According to r²SCAN, CaNbSbO6 (P-31c) has a rms displacement along one axis at 0 K (Ca) of 0.050 Å, a rms displacement along one axis at 0 K (Nb) of 0.037 Å, a rms displacement along one axis at 0 K (Sb) of 0.032 Å and a rms displacement along one axis at 0 K (O) of 0.056 Å.

At the r²SCAN level, Ag2AlBO4 (I-4) (remark: signs depend on the cell's orientation) shows a piezoelectric strain coefficient (d14) of 5.2 pC/N, a piezoelectric strain coefficient (d15) of -5.9 pC/N, a piezoelectric strain coefficient (d31) of -4.8 pC/N and a piezoelectric strain coefficient (d36) of -0.4 pC/N.

At the r²SCAN level, V4CrGa4 (I4/mmm) shows a quadrupole coupling size (Cr) of 10.8 MHz, a highest NQR line (Cr) of 5.40 MHz, a field gradient Vzz (Ga) of -4.63 ×10²¹ V/m², a field gradient's asymmetry (Ga) of 0.72, a quadrupole coupling size (Ga) of 19.2 MHz and a highest NQR line (Ga) of 10.4 MHz.

According to r2SCAN+U, melilite-type Ba2MgGe2O7 has a shear modulus of 37 GPa and a Young's modulus of 96 GPa.

According to r2SCAN+U, Ni3O4 (Cmmm) (remark: without LO-TO splitting) has a highest zone-center phonon frequency of 638 cm⁻¹.

According to r²SCAN, Sr2TmTaO6 (P21/c) (remark: 4f levels left out) has an energy above hull of 0.0 meV/atom, a density of 7.47 g/cm³ and a formation energy with spin-orbit coupling of -3.505 eV/atom.

According to r²SCAN, Cu2InBS4 (I-4) has an elastic constant (C11) of 126 GPa, an elastic constant (C12) of 69.1 GPa, an elastic constant (C13) of 77.1 GPa, an elastic constant (C33) of 133 GPa, an elastic constant (C44) of 51.0 GPa and an elastic constant (C66) of 49.0 GPa.

At the HSE level, the (P_Si–V_N) defect complex in beta-silicon nitride (remark: P_Si–v_N can rearrange into a lower defect) shows a binding energy (positive if they attract) (P_Si(+1) + v_N(+1) → P_Si–v_N(+2)) of 0.00 eV, a binding energy (positive if they attract) (P_Si(+1) + v_N(-1) → P_Si–v_N(0)) of 2.37 eV and a binding energy (positive if they attract) (P_Si(-1) + v_N(-2) → P_Si–v_N(-3)) of 2.78 eV.

According to r²SCAN, a randomly mixed alloy of Al3.5Ru0.5C3 (R-3m) has a mean nearest neighbour distances (Al–C) of 2.06 Å and a mean nearest neighbour distances (Ru–C) of 2.14 Å.

At the r2SCAN+U+rVV10 level, TlIn2CrCl6 (P21/c) shows a net magnetic moment of 0.30 μB per atom.

At the r2SCAN+D3(BJ) level, Th3P4-type hafnium(IV) nitride shows a mean electronic relative permittivity of 10.12, a long-wavelength refractive index (mean over directions) of 3.182 and a birefringence (extraordinary less ordinary index) of 0.000.

At the r²SCAN level, BaCuIn3 (I4mm) shows a states at the Fermi level per eV per atom of its element (Ba 5d) of 0.49, a states at the Fermi level per eV per atom of its element (Cu 3d) of 0.093, a states at the Fermi level per eV per atom of its element (In 5s) of 0.058 and a states at the Fermi level per eV per atom of its element (In 5p) of 0.37.